{"compound": "Ba3ZnGa", "space_group": "Cmcm, #63", "method": "r²SCAN+rVV10", "max. eigenvalue of the ωp tensor [eV]": 3.26}